r2SCAN with the coupling to phonons run on Sc4Se3S (Cmmm), spin-orbit: if heavy finished: γ (r2SCAN, with SOC correction if any) = 14.45 mJ/(mol K²)
r2SCAN with the coupling to phonons run on CaGe (Cmcm), spin-orbit: if heavy finished: γ (r2SCAN, with SOC correction if any) = 1.90 mJ/(mol K²)
r2SCAN with the coupling to phonons run on Zn2Ba3LiSi3 (P-62m), spin-orbit: if heavy finished: γ (r2SCAN, with SOC correction if any) = 8.82 mJ/(mol K²)
r2SCAN with the coupling to phonons run on YZr2N3 (P-3m1), spin-orbit: if heavy finished: γ (r2SCAN, with SOC correction if any) = 6.11 mJ/(mol K²)
r2SCAN with the coupling to phonons run on GaAg4 (P21/m), spin-orbit: if heavy finished: γ (r2SCAN, with SOC correction if any) = 4.26 mJ/(mol K²)
r2SCAN with the coupling to phonons run on NbTi3N4 (P-3m1) finished: γ (r2SCAN, with SOC correction if any) = 8.55 mJ/(mol K²)